Compound, Symmetry, Method, Result
rhombohedral CaY₂Ir₉, R3̄m, DFT (r2SCAN), unscreened Drude plasma energy 3.13 eV; lowest bare plasma energy over all polarisations 3.04 eV; energy of the lowest-lying plasmon 14.55 eV; plasmonic figure of merit −ε′/ε″ at 633 nm 0.29; solar absorptance α_s (opaque) 35 %; daylight transmission at 10 nm thickness 16 %
monoclinic AuSb₂P, Cm, DFT (r2SCAN), unscreened Drude plasma energy 6.84 eV; lowest bare plasma energy over all polarisations 5.95 eV; energy of the lowest-lying plasmon 16.14 eV; plasmonic figure of merit −ε′/ε″ at 633 nm 0.52; solar absorptance α_s (opaque) 30 %; daylight transmission at 10 nm thickness 18 %
rhombohedral BaPt₂Al, R3̄m, DFT (r2SCAN), unscreened Drude plasma energy 4.58 eV; lowest bare plasma energy over all polarisations 2.84 eV; energy of the lowest-lying plasmon 23.56 eV; plasmonic figure of merit −ε′/ε″ at 633 nm 0.33; solar absorptance α_s (opaque) 42 %; daylight transmission at 10 nm thickness 36 %
tetragonal Nb₂WZn, P4/mmm, DFT (r2SCAN), unscreened Drude plasma energy 3.73 eV; lowest bare plasma energy over all polarisations 3.49 eV; energy of the lowest-lying plasmon 20.81 eV; solar absorptance α_s (opaque) 39 %; daylight transmission at 10 nm thickness 16 %; hyperbolic bandwidth 0.00 eV
hexagonal perovskite barium vanadium sulfide, -, DFT (r2SCAN), unscreened Drude plasma energy 1.69 eV; lowest bare plasma energy over all polarisations 0.92 eV; energy of the lowest-lying plasmon 9.83 eV; solar absorptance α_s (opaque) 72 %; daylight transmission at 10 nm thickness 59 %; hyperbolic bandwidth 0.00 eV
monoclinic Ca₂In₄Bi₃, C2/m, r²SCAN+rVV10, unscreened Drude plasma energy 4.37 eV; lowest bare plasma energy over all polarisations 3.60 eV; energy of the lowest-lying plasmon 12.02 eV; plasmonic figure of merit −ε′/ε″ at 633 nm 0.55; solar absorptance α_s (opaque) 27 %; daylight transmission at 10 nm thickness 16 %
tetragonal Ti₄GaAs, P4/mcc, DFT (r2SCAN), unscreened Drude plasma energy 2.92 eV; lowest bare plasma energy over all polarisations 2.27 eV; energy of the lowest-lying plasmon 17.82 eV; solar absorptance α_s (opaque) 43 %; daylight transmission at 10 nm thickness 24 %; hyperbolic bandwidth 0.00 eV
cubic MgGa₇, Fm3̄m, DFT (r2SCAN), unscreened Drude plasma energy 9.83 eV; energy of the lowest-lying plasmon 13.69 eV; plasmonic figure of merit −ε′/ε″ at 633 nm 3.1; solar absorptance α_s (opaque) 8 %; daylight transmission at 10 nm thickness 9 %; interband ε_2 averaged over 800–2500 nm 116
tetragonal Hf₂NbIn, P4/mmm, DFT (r2SCAN), unscreened Drude plasma energy 4.56 eV; lowest bare plasma energy over all polarisations 3.24 eV; energy of the lowest-lying plasmon 17.01 eV; solar absorptance α_s (opaque) 46 %; daylight transmission at 10 nm thickness 27 %; hyperbolic bandwidth 0.00 eV
Y5IrAu2, Pbam, DFT (r2SCAN), unscreened Drude plasma energy 2.19 eV; lowest bare plasma energy over all polarisations 1.83 eV; energy of the lowest-lying plasmon 12.38 eV; plasmonic figure of merit −ε′/ε″ at 633 nm 0.16; solar absorptance α_s (opaque) 46 %; daylight transmission at 10 nm thickness 34 %
cubic LiFePt₆, Fm3̄m, DFT (r2SCAN), unscreened Drude plasma energy 5.95 eV; energy of the lowest-lying plasmon 22.57 eV; plasmonic figure of merit −ε′/ε″ at 633 nm 0.53; solar absorptance α_s (opaque) 28 %; daylight transmission at 10 nm thickness 14 %; interband ε_2 averaged over 800–2500 nm 53
hexagonal Zr₃NiIrAuZn₃, P6̄, DFT (r2SCAN), unscreened Drude plasma energy 3.23 eV; lowest bare plasma energy over all polarisations 2.63 eV; energy of the lowest-lying plasmon 14.03 eV; solar absorptance α_s (opaque) 42 %; daylight transmission at 10 nm thickness 17 %; hyperbolic bandwidth 0.00 eV